First-principles data

formula & space group & method & share of the crystal's semilocal gap that the face keeps [%] \\
\hline
orthorhombic Ca(N₃)₂ & Fddd & derived from a search for surface states (r2SCAN) & 95 \\